{"formula": "Ca2MgHgN2I2", "sg": "No. 35", "xc": "PBEsol", "cell volume V [Å³]": 410.7, "number of formula units Z": 2, "volume per atom [Å³]": 25.67}
{"formula": "Y2CuNi", "sg": "P4/mmm", "xc": "PBEsol", "cell volume V (4 atoms) [Å³]": 77.28, "volume per atom [Å³]": 19.32}
{"formula": "Zn2BN2Cl", "sg": "C2/c", "xc": "PBEsol0", "volume of the unit cell (24 atoms) [Å³]": 328.5}
{"formula": "InZrS2", "sg": "No. 166", "xc": "r²SCAN+rVV10", "conventional cell volume (hexagonal axes, 12 atoms) [Å³]": 291.2}